Computed values

triclinic As2O2S in #1, gap: G0W0, wavelength: 193, period: 100, width: 30, height: 150 | r2SCAN+rVV10 with the gap of G0W0@r2SCAN, with independent particles | n (film, λ = 193 nm): 2.46 | k (film, λ = 193 nm): 1.20